## HfZrTiPtAu2Al3 in Pm
PBEsol+DMFT results
electronic heat capacity coefficient γ: 8.874 mJ/(mol K²)

## cubic IrRu in Pm-3m
PBEsol+DMFT results
electronic heat capacity coefficient γ: 15.168 mJ/(mol K²)

## In2Ga2P3Bi in Cmm2
PBEsol results
lowest optical phonon at the zone centre (negative if imaginary): 43.74 cm⁻¹
mean linear thermal expansion coefficient at 300 K: 4.919 10⁻⁶/K
mean Grüneisen parameter at 300 K: 0.598
heat capacity at constant pressure at 300 K: 184.56 J/(mol K)
entropy at 298.15 K: 278.48 J/(mol K)

## 2H-moly disulfide (MoS2)
r²SCAN+rVV10 results
vibrational entropy (50 K): 3.0 J/(mol K)
vibrational entropy (100 K): 12.9 J/(mol K)
vibrational entropy (200 K): 39.0 J/(mol K)
vibrational entropy (298 K): 61.8 J/(mol K)
vibrational entropy (600 K): 109.2 J/(mol K)
vibrational entropy (1000 K): 146.4 J/(mol K)
observed: standard entropy 62.57 J/(mol K) (molybdenite, 298.15 K)

## monoclinic CuB3SeS3 in C2/m
r²SCAN, harmonic results
ratio of the lowest phonon gap's upper edge to its lower (1 if there is no gap) by r2SCAN: 1.12
zero-point energy by r2SCAN: 73.9 meV per atom
vibrational entropy at 298 K by r2SCAN: 149.6 J/(mol K)

## cubic Ca3SiN in Pm-3m
r²SCAN results
energy above hull: 78 meV/atom
cohesive energy: 3.89 eV/atom
states at Fermi level: 0.58 per eV per atom
unenhanced Sommerfeld coefficient: 6.85 mJ/(mol K²)
density: 2.46 g/cm³

## orthorhombic Mg3Rh2Ga3 in Cmcm
r²SCAN results
energy above hull: 65 meV/atom
cohesive energy: 3.54 eV/atom
states at Fermi level: 0.44 per eV per atom
unenhanced Sommerfeld coefficient: 8.40 mJ/(mol K²)
density: 6.14 g/cm³

## orthorhombic Tb3Au3Ga8 in Immm
r²SCAN results
remark: 4f levels left out
energy above hull: 39 meV/atom
states at Fermi level: 0.23 per eV per atom
unenhanced Sommerfeld coefficient: 7.6 mJ/(mol K²)
density: 10.32 g/cm³
formation energy with spin-orbit coupling: -0.618 eV/atom

## monoclinic Ca2CuRh3O8 in Cm
r²SCAN results
vibrational entropy (50 K): 15 J/(mol K)
vibrational entropy (100 K): 59 J/(mol K)
vibrational entropy (200 K): 162 J/(mol K)
vibrational entropy (298 K): 258 J/(mol K)
vibrational entropy (600 K): 469 J/(mol K)
vibrational entropy (1000 K): 640 J/(mol K)

## orthorhombic TiTaNi2Al2Si2 in Pmm2
PBEsol+DMFT results
electronic heat capacity coefficient γ: 20.208 mJ/(mol K²)

## orthorhombic Cs3NbSe4 in Pnma
r²SCAN+rVV10 results
vibrational entropy (50 K): 98.4 J/(mol K)
vibrational entropy (100 K): 196.0 J/(mol K)
vibrational entropy (200 K): 316.8 J/(mol K)
vibrational entropy (298 K): 392.0 J/(mol K)
vibrational entropy (600 K): 528.8 J/(mol K)
vibrational entropy (1000 K): 629.6 J/(mol K)

## hexagonal FeB4 (iron tetraboride) in P63/mmc, (10-10) surface, film thickness 9.9 Å
PBEsol+DMFT results
electronic heat capacity coefficient γ: 15.815 mJ/(mol K²)

## Rb2CuFeSe4 in Fddd
r²SCAN+rVV10 results
energy above hull: 71 meV/atom
cohesive energy: 3.44 eV/atom
states at Fermi level: 0.23 per eV per atom
unenhanced Sommerfeld coefficient: 4.40 mJ/(mol K²)
density: 4.59 g/cm³

## orthorhombic SrAg2SiSe4 in I222
r²SCAN+rVV10 results
isochoric heat capacity (50 K): 92.8 J/(mol K)
isochoric heat capacity (100 K): 143.2 J/(mol K)
isochoric heat capacity (200 K): 176.8 J/(mol K)
isochoric heat capacity (298 K): 188.0 J/(mol K)
isochoric heat capacity (600 K): 196.0 J/(mol K)
isochoric heat capacity (1000 K): 198.4 J/(mol K)

## rhombohedral YCo12B6 in R-3m
r²SCAN results
energy above hull: 22 meV/atom
cohesive energy: 5.40 eV/atom
states at Fermi level: 0.58 per eV per atom
unenhanced Sommerfeld coefficient: 26.0 mJ/(mol K²)
density: 7.71 g/cm³

## trigonal NiAm6Si2S14 in P3
r²SCAN results
energy above hull: 0.0 meV/atom
cohesive energy: 4.57 eV/atom
states at Fermi level: 0.34 per eV per atom
unenhanced Sommerfeld coefficient: 18.6 mJ/(mol K²)
density: 6.77 g/cm³
formation energy with spin-orbit coupling: -1.599 eV/atom

## monoclinic Au6Ge2Sb in C2/m
r²SCAN results
energy above hull: 89 meV/atom
cohesive energy: 3.35 eV/atom
states at Fermi level: 0.35 per eV per atom
unenhanced Sommerfeld coefficient: 7.47 mJ/(mol K²)
density: 13.4 g/cm³
formation energy with spin-orbit coupling: 0.075 eV/atom

## amorphous Ti56Nb44 oxide
r²SCAN+rVV10 results
remark: a learned potential made the glass
vibrational entropy at 300 K: 2.19 k_B per atom
zero-point energy: 73.4 meV/atom

## L21 Cu2ZrIn
r²SCAN results
energy above hull: 0.0 meV/atom
cohesive energy: 4.25 eV/atom
states at Fermi level: 0.32 per eV per atom
unenhanced Sommerfeld coefficient: 3.00 mJ/(mol K²)
density: 8.49 g/cm³

## Co3Ni in Pm-3m, (111) surface, 6.0 Å film
PBEsol+DMFT results
electronic heat capacity coefficient γ: 105.92 mJ/(mol K²)

## orthorhombic CuNi2SeS2 in Cmc21
r²SCAN results
energy above hull: 80 meV/atom
cohesive energy: 3.92 eV/atom
states at Fermi level: 0.61 per eV per atom
unenhanced Sommerfeld coefficient: 8.64 mJ/(mol K²)
density: 5.10 g/cm³

## tetragonal WCo2Al in P4/mmm
PBEsol+DMFT results
electronic heat capacity coefficient γ: 5.880 mJ/(mol K²)

## orthorhombic Sc4PtGaO in Cmcm
r²SCAN results
energy above hull: 91 meV/atom
cohesive energy: 5.43 eV/atom
states at Fermi level: 0.59 per eV per atom
unenhanced Sommerfeld coefficient: 9.73 mJ/(mol K²)
density: 6.04 g/cm³
formation energy with spin-orbit coupling: -1.506 eV/atom

## CrMnB3 in Cmcm
r²SCAN, harmonic, at constant volume results
harmonic heat capacity at 298 K by r2SCAN: 80.5 J/(mol K)

## hexagonal Nb2Co12As7 in P-6
r²SCAN results
energy above hull: 79 meV/atom
cohesive energy: 4.44 eV/atom
states at Fermi level: 0.39 per eV per atom
unenhanced Sommerfeld coefficient: 19.1 mJ/(mol K²)
density: 8.93 g/cm³

## rhombohedral Li2SrAu2Sb2 in R-3m
r²SCAN results
energy above hull: 0.0 meV/atom
cohesive energy: 3.19 eV/atom
states at Fermi level: 0.12 per eV per atom
unenhanced Sommerfeld coefficient: 1.96 mJ/(mol K²)
density: 7.57 g/cm³
formation energy with spin-orbit coupling: -0.780 eV/atom

## monoclinic Sr2HgBiP in P21/m
r²SCAN+rVV10 results
energy above hull: 16 meV/atom
cohesive energy: 3.06 eV/atom
states at Fermi level: 0.002 per eV per atom
unenhanced Sommerfeld coefficient: 0.020 mJ/(mol K²)
density: 6.34 g/cm³
formation energy with spin-orbit coupling: -0.927 eV/atom

## orthorhombic CoNi3 in Pmm2
r²SCAN results
energy above hull: 36 meV/atom
cohesive energy: 4.65 eV/atom
states at Fermi level: 1.32 per eV per atom
unenhanced Sommerfeld coefficient: 12.44 mJ/(mol K²)
density: 9.23 g/cm³

## tetragonal Ti2TaRu in P4/mmm
r²SCAN results
energy above hull: 41 meV/atom
cohesive energy: 6.30 eV/atom
states at Fermi level: 0.90 per eV per atom
unenhanced Sommerfeld coefficient: 8.48 mJ/(mol K²)
density: 9.84 g/cm³
formation energy with spin-orbit coupling: -0.398 eV/atom

## cubic Ba2PdAg in Fm-3m
r²SCAN results
energy above hull: 49 meV/atom
cohesive energy: 3.14 eV/atom
states at Fermi level: 0.50 per eV per atom
unenhanced Sommerfeld coefficient: 4.72 mJ/(mol K²)
density: 6.53 g/cm³

## HfNiB4 in Pbam
r²SCAN results
energy above hull: 49 meV/atom
cohesive energy: 6.53 eV/atom
states at Fermi level: 0.29 per eV per atom
unenhanced Sommerfeld coefficient: 4.14 mJ/(mol K²)
density: 8.91 g/cm³
formation energy with spin-orbit coupling: -0.565 eV/atom

## SrCo2O4 in P21/m
r²SCAN+U results
isochoric heat capacity (50 K): 10.5 J/(mol K)
isochoric heat capacity (100 K): 38.5 J/(mol K)
isochoric heat capacity (200 K): 93.1 J/(mol K)
isochoric heat capacity (298 K): 126.0 J/(mol K)
isochoric heat capacity (600 K): 159.6 J/(mol K)
isochoric heat capacity (1000 K): 168.7 J/(mol K)